According to r2SCAN+SOC, KBiZn$_{2}$Cl$_{8}$ (space group #148) has a spin-splitting energy ΔE (VB) of 0.00 meV, a valence-band spin-splitting coefficient α of 0.00 eV Å, a SOC-induced conduction-band spin splitting of 0.00 meV and a coefficient α of the linear-in-k spin splitting in the conduction band of 0.00 eV Å.